{"formula": "Sr2KAsO", "sg": "P4/mmm, no. 123", "xc": "rMS-RPBEl", "mean electron effective mass [electron masses]": 0.18}
{"formula": "C8H16BrCoN4O5", "sg": "P21/m", "xc": "r2SCAN+rVV10", "mean electron effective mass [electron masses]": 15.00}
{"formula": "MnCd4SeS4", "sg": "I-4, no. 82", "xc": "r2SCAN+rVV10", "mean electron effective mass [electron masses]": 0.20}
{"formula": "C4H5CuN2S3", "sg": "P21/c", "xc": "r2SCAN+rVV10", "mean electron effective mass [electron masses]": 5.00}
{"formula": "TaKH2Cl8", "sg": "P-1, no. 2", "xc": "r2SCAN+rVV10", "mean electron effective mass [electron masses]": 5.20}
{"formula": "InPSe3S", "sg": "P1, no. 1", "xc": "r2SCAN+rVV10", "mean electron effective mass [electron masses]": 0.91}
{"formula": "Al2Ti2O7", "sg": "C2/c", "xc": "GGA-PBEsol", "mean electron effective mass [electron masses]": 2.43}
{"formula": "C26H32N2NiO2S4", "sg": "P-1, no. 2", "xc": "r2SCAN+rVV10", "mean electron effective mass [electron masses]": 12.00}
{"formula": "HfCoCuS4", "sg": "Imma, no. 74", "xc": "r²SCAN", "mean electron effective mass [electron masses]": 0.79}
{"formula": "TiZrO4", "sg": "P-421m, no. 113", "case": "uniaxial ε_[001] = +2%, ε⊥ = 0", "xc": "LDA", "remark": "doubtful", "mean electron effective mass [electron masses]": 1.17}
{"formula": "TaSr2N3", "sg": "Cmc21, no. 36", "xc": "r²SCAN", "mean electron effective mass [electron masses]": 0.56}
{"formula": "Ga4In3SbAs6", "sg": "Cm, no. 8", "xc": "HISS", "mean electron effective mass [electron masses]": 0.05}
{"formula": "ZnSr2Se3", "sg": "Pnma, no. 62", "xc": "r2SCAN+rVV10", "mean electron effective mass [electron masses]": 0.38}
{"formula": "BiTlLi2O4", "sg": "I-42m, no. 121", "xc": "HSE06", "mean electron effective mass [electron masses]": 0.79}
{"formula": "U2PbS5", "sg": "P21/c, no. 14", "xc": "r²SCAN", "mean electron effective mass [electron masses]": 13.00}
{"formula": "HfO2", "sg": "P3121, no. 152", "xc": "WC", "mean electron effective mass [electron masses]": 0.82}
{"formula": "MoWS3Se", "case": "atomically thin sheet, uniaxial strain εyy = -2%, y in-plane and ⊥ shortest lattice vector", "xc": "HISS", "mean electron effective mass [electron masses]": 0.37}
{"formula": "CsRbCo2Br8", "sg": "P-1", "xc": "r2SCAN+U+rVV10", "mean electron effective mass [electron masses]": 28.00}
{"formula": "CaZn2(OH)6·2H2O", "sg": "P21/c", "xc": "r²SCAN", "mean electron effective mass [electron masses]": 0.48}
{"formula": "Ga4InPSb4", "sg": "I-4, no. 82", "xc": "mBJ", "mean electron effective mass [electron masses]": 0.06}
{"formula": "Pb2Cd2SeTe3", "sg": "Fmm2, no. 42", "xc": "GGA-PBEsol", "mean electron effective mass [electron masses]": 0.27}
{"formula": "CuSr2O2ICl", "sg": "I4mm, no. 107", "xc": "r2SCAN+rVV10", "mean electron effective mass [electron masses]": 1.10}
{"formula": "V3AlNa4O8", "sg": "C2/m, no. 12", "xc": "r2SCAN+U", "mean electron effective mass [electron masses]": 4.20}
{"formula": "GaMg2AgSe4", "sg": "I-42m, no. 121", "xc": "r2SCAN+rVV10", "mean electron effective mass [electron masses]": 0.18}
{"formula": "InMgLiF6", "sg": "P42nm, no. 102", "xc": "r²SCAN", "mean electron effective mass [electron masses]": 0.64}
{"formula": "Ga3RbCl8", "sg": "C2/m, no. 12", "xc": "r2SCAN+rVV10", "mean electron effective mass [electron masses]": 1.70}
{"formula": "epsilon-Bi2O3", "xc": "r²SCAN", "mean electron effective mass [electron masses]": 0.60}
{"formula": "PtNa2KO2", "sg": "Pnnm, no. 58", "xc": "r²SCAN", "mean electron effective mass [electron masses]": 24.00}
{"formula": "CeSrK2Se4", "sg": "P2/m, no. 10", "xc": "r2SCAN+rVV10", "mean electron effective mass [electron masses]": 28.00}
{"formula": "CoS2", "sg": "Pnma, no. 62", "xc": "r²SCAN", "mean electron effective mass [electron masses]": 1.30}
{"formula": "FeHgBr4", "sg": "P-42c, no. 112", "xc": "r2SCAN+U+rVV10", "mean electron effective mass [electron masses]": 0.36}
{"formula": "LN-type SnZnO3", "xc": "PBEsol+D3(BJ)", "mean electron effective mass [electron masses]": 0.19}